Computed values

1. Ca3Au2Sb2 in C2/m: r2SCAN+rVV10 λ at the reflectance dip 670 nm, reflectance at the dip minimum 37 %
2. Hf2NiRh5 in Pbam: r2SCAN meta-GGA λ at the reflectance dip 560 nm, reflectance at the dip minimum 40 %
3. HfTa2Mo3 in P4/mmm: r2SCAN meta-GGA λ at the reflectance dip 480 nm, reflectance at the dip minimum 45 %
4. Ni2BiAs in Pbcm: r2SCAN meta-GGA λ at the reflectance dip 450 nm, reflectance at the dip minimum 48 %